Simulation summary

With r²SCAN with HSE06 band edges, we obtain for TiN on top of InGaP₂ (110) (remark: this method failed a lab check: a barrier's change between two contacts on one III–V crystal; this method failed a lab check: a barrier's change between two nitrides or other such compounds on Si or Ge) a Schottky barrier Φ_n of 0.60 eV and a Schottky barrier Φ_p of 1.13 eV.
With r²SCAN+rVV10 with HSE06 band edges, we obtain for Mo(110) on CaTiO3(100) (orthorhombic perovskite structure) a Schottky barrier Φ_n of 0.10 eV.
Calculations on monolayer α-In2Se3 (octahedral In down) on NiAl(110) with r²SCAN+rVV10 with HSE06 band edges (remark: the sheet didn't stay whole; this method failed a lab check: a barrier's change between two contacts, against spectra) yield a Schottky barrier Φ_n of -0.136 eV and a Schottky barrier Φ_p of 1.67 eV.
With r²SCAN+rVV10 with HSE06 band edges, we obtain for a film of tetragonal Hf₃Te₂ (001) on cubic CaO (100) (remark: this method failed a lab check: a barrier's change between two metals on one substrate) a Schottky barrier Φ_n of 3.97 eV and a Schottky barrier Φ_p of 1.34 eV.
Calculations on WGe₂ on top of GaN (000-1) with r²SCAN with HSE06 band edges (remark: this method failed its lab check) yield a Schottky barrier Φ_n of 0.47 eV and a Schottky barrier Φ_p of 2.68 eV.
With r²SCAN with HSE06 band edges, we obtain for NbNi₃ on top of α-Ga₂O₃ (0001) (remark: this method failed its lab check) a Schottky barrier Φ_n of 0.67 eV and a Schottky barrier Φ_p of 3.96 eV.
Calculations on a PtTe contact to 1L MoS₂ with r²SCAN+rVV10 with HSE06 band edges (remark: this method failed a lab check: a barrier's change between two contacts, against spectra) yield a Schottky barrier Φ_n of 0.744 eV and a Schottky barrier Φ_p of 1.33 eV.
Calculations on a film of B2 VTc (111) on corundum-type Mg₄Nb₂O₉ (0001) with r²SCAN+rVV10 with HSE06 band edges (remark: this method failed a lab check: a barrier's change between two metals on one substrate) yield a Schottky barrier Φ_n of 0.59 eV and a Schottky barrier Φ_p of 4.65 eV.